First-principles data

PBEsol+DMFT predicts that Al₄Ti₂Y in I4/mmm has an electronic heat capacity coefficient γ of 20.489 mJ/(mol K²). PBEsol+DMFT predicts that C₂TaV₂ in R3̄m has an electronic heat capacity coefficient γ of 7.605 mJ/(mol K²). PBEsol+DMFT predicts that Co₁₁Pb₅ in Pm3̄m has an electronic heat capacity coefficient γ of 72.19 mJ/(mol K²). PBEsol+DMFT gives Na2IrNi in R3m an electronic heat capacity coefficient γ of 36.688 mJ/(mol K²). PBEsol+DMFT predicts that CrGeTa in P6̄2m has an electronic heat capacity coefficient γ of 3.984 mJ/(mol K²). PBEsol+DMFT gives As₂NiScSr in I4̄m2 an electronic heat capacity coefficient γ of 13.940 mJ/(mol K²). PBEsol+DMFT gives Co₇Sn in Fm3̄m (+0.8% uniaxial deformation along [110]) an electronic heat capacity coefficient γ of 80.80 mJ/(mol K²). PBEsol+DMFT predicts that GeNiRhSi₃ in P2₁/m has an electronic heat capacity coefficient γ of 3.030 mJ/(mol K²). PBEsol+DMFT gives C₂SeSnTi₄ in P6̄m2 (at 10 GPa) an electronic heat capacity coefficient γ of 8.256 mJ/(mol K²). PBEsol+DMFT gives S₄Se₂TiV₂ in P3̄m1 an electronic heat capacity coefficient γ of 33.759 mJ/(mol K²). PBEsol+DMFT gives Fe₃N in P6̄m2 an electronic heat capacity coefficient γ of 30.740 mJ/(mol K²). PBEsol+DMFT predicts that AlCo₅MoPt in Amm2 has an electronic heat capacity coefficient γ of 40.424 mJ/(mol K²). PBEsol+DMFT gives Al₂CuTi in P4/mmm an electronic heat capacity coefficient γ of 4.820 mJ/(mol K²). PBEsol+DMFT predicts that MoSi₂W in P4mm has an electronic heat capacity coefficient γ of 2.688 mJ/(mol K²). PBEsol+DMFT predicts that AuAgCo2In2 in P3m1 has an electronic heat capacity coefficient γ of 52.362 mJ/(mol K²). PBEsol+DMFT predicts that CoNdSb₂ in P4/nmm has an electronic heat capacity coefficient γ of 17.752 mJ/(mol K²). PBEsol+DMFT gives Al₂Fe₃Ge in P3̄m1 an electronic heat capacity coefficient γ of 23.856 mJ/(mol K²). PBEsol+DMFT gives Ni₂ScZn(110) surface in P4/mmm (4.4 Å slab) an electronic heat capacity coefficient γ of 7.080 mJ/(mol K²). PBEsol+DMFT gives a slab model of the (100) surface of CaNiP₂Pd (around 8 angstroms thick, outermost calcium swapped out for strontium) an electronic heat capacity coefficient γ of 6.040 mJ/(mol K²). PBEsol+DMFT gives WCo5 in P-62m an electronic heat capacity coefficient γ of 40.296 mJ/(mol K²). PBEsol+DMFT gives AlB₂Mn₂ MAB phase in Cmmm (+2% uniaxial deformation along [100]) an electronic heat capacity coefficient γ of 18.365 mJ/(mol K²). PBEsol+DMFT gives the (001) surface of FePdSb4 in P21/c (6.4 Å film) an electronic heat capacity coefficient γ of 10.560 mJ/(mol K²). PBEsol+DMFT gives BFe₃ in I4̄2m (ε_biax = -3% in the (001) plane) an electronic heat capacity coefficient γ of 34.240 mJ/(mol K²). PBEsol+DMFT gives CuRuTa₄W₄ in Cmmm an electronic heat capacity coefficient γ of 10.90 mJ/(mol K²). PBEsol+DMFT predicts that Ta6NiGe2 in P-62m has an electronic heat capacity coefficient γ of 8.136 mJ/(mol K²). PBEsol+DMFT gives Co₃IrNi in R3m an electronic heat capacity coefficient γ of 60.15 mJ/(mol K²). PBEsol+DMFT predicts that CuPd₅ in P6̄m2 has an electronic heat capacity coefficient γ of 33.252 mJ/(mol K²). PBEsol+DMFT gives HNiS₂ in Pmn2₁ an electronic heat capacity coefficient γ of 2.844 mJ/(mol K²). PBEsol+DMFT gives Mo2Br7Cl in Cm an electronic heat capacity coefficient γ of 46.68 mJ/(mol K²). PBEsol+DMFT gives Fe₃LaTa₂ in P4/mmm an electronic heat capacity coefficient γ of 21.570 mJ/(mol K²). PBEsol+DMFT gives Co4Ni in Immm (+1% biaxial strain in the (100) plane) an electronic heat capacity coefficient γ of 71.75 mJ/(mol K²). PBEsol+DMFT gives Ge₄PdPt in P4/mmm an electronic heat capacity coefficient γ of 5.382 mJ/(mol K²).